DFT results

Q: What does r2SCAN meta-GGA give for tetragonal RhFe4 [I4/m]?
A: The cell volume V is 123.8 Å³ and the number of formula units Z is 2.

Q: What does GFN1-xTB (tight binding) give for Si7Ge2C2Sn3 [Cm]?
A: The unit cell volume is 569.0 Å³ and the number of formula units Z is 2.

Q: What does rev-vdW-DF2 give for InTi2N MAX phase?
A: The volume of the unit cell (8 atoms) is 114.3 Å³.

Task: estimate the DFT (PBEsol) result for monoclinic Cu3Ag4 [C2/m].
Answer: unit cell volume 202.0 Å³, number of atoms in the cell 14 and volume per atom 14.43 Å³

Task: estimate the SevenNet-0 (machine-learned potential) result for NbMoN2 [Pmc21].
Answer: conventional cell volume (8 atoms) 85.66 Å³ and volume per atom 10.71 Å³

Q: What does r2SCAN meta-GGA give for tetragonal PdSrO2 [P4/mmm]?
A: The unit-cell volume (Z = 1) is 56.36 Å³.

Task: estimate the SevenNet-0 (machine-learned potential) result for LuScNb2O8 [P2].
Answer: unit cell volume (12 atoms) 149.0 Å³

Q: What does DFT-LDA give for rhombohedral TiKPBr [R3m]?
A: The volume of the unit cell (hexagonal axes) is 270.0 Å³ and the number of atoms in the cell is 12.

Task: estimate the PET-MAD-S 1.6 (machine-learned potential) result for cubic VKBr6 [F-43m].
Answer: unit cell volume (Z = 4) 1039 Å³

Q: What does r2SCAN meta-GGA give for triclinic InB4AsPSb3 [P1]?
A: The unit cell volume (10 atoms) is 181.2 Å³.

Task: estimate the DFT-LDA result for AlB2-type ScB2 [P6/mmm].
Answer: conventional cell volume (Z = 1) 28.74 Å³ and volume per atom 9.580 Å³

Q: What does DFT (PBE) give for rhombohedral ordered Sn0.25Ge0.75 [R3m]?
A: The volume of the unit cell (hexagonal axes) is 324.1 Å³, the number of atoms in the cell is 12 and the volume per atom is 27.01 Å³.

Task: estimate the r2SCAN+rVV10 result for AlRuO4 [P21/c].
Answer: unit-cell volume 116.8 Å³ and number of formula units Z 2

Q: What does r2SCAN+SOC give for rhombohedral Sn4AuSb [R-3m]?
A: The unit cell volume (hexagonal axes, Z = 3) is 506.2 Å³.

Task: estimate the rigid-ion Morse (force field) result for MgZnO2 [R3m].
Answer: volume of the conventional unit cell (hexagonal axes, 12 atoms) 142.6 Å³ and volume per atom 11.88 Å³

Task: estimate the r2SCAN+rVV10 result for cubic Al2MoNaF6 [Fm-3m].
Answer: volume of the conventional unit cell 609.3 Å³ and number of atoms in the cell 40

Q: What does DFT (PBEsol) give for monoclinic AuRh2Mg8 [C2/m]?
A: The volume of the conventional unit cell is 394.3 Å³ and the number of formula units Z is 2.

Q: What does r2SCAN meta-GGA give for orthorhombic CuF2 [Pbca]?
A: The unit cell volume (12 atoms) is 131.6 Å³.

Q: What does r2SCAN meta-GGA give for trigonal ScKSe2 [P-3m1]?
A: The cell volume is 105.6 Å³, the number of formula units Z is 1 and the volume per atom is 26.39 Å³.

Task: estimate the MACE-MPA-0+D3(BJ) (machine-learned potential) result for ScGaAlN3 [P3m1].
Answer: cell volume V (Z = 1) 58.19 Å³

Task: estimate the r2SCAN meta-GGA result for monoclinic Pd5C3Bi [Cm].
Answer: unit cell volume 2051 Å³, number of atoms in the cell 144 and volume per atom 14.24 Å³

Task: estimate the DFT (PBEsol) result for Ta3NbC4 [I4/mmm].
Answer: conventional cell volume 175.4 Å³, number of formula units Z 2 and volume per atom 10.96 Å³

Q: What does optPBE-vdW give for rhombohedral Y3Se2SF3 [R32]?
A: The unit cell volume (hexagonal axes, 27 atoms) is 490.5 Å³.

Task: estimate the r2SCAN meta-GGA result for cubic RhLuPo [F-43m].
Answer: volume of the unit cell 281.6 Å³, number of atoms in the cell 12 and volume per atom 23.47 Å³